Q: What does DFT-r2SCAN give for HfTe [P6̄m2, no. 187]?
A: The E_form is -0.77 eV atom⁻¹.

Task: estimate the r2SCAN+rVV10 result for C₅H₁₃ClN₂O₂ [P2₁, no. 4].
Answer: E_form -0.48 eV atom⁻¹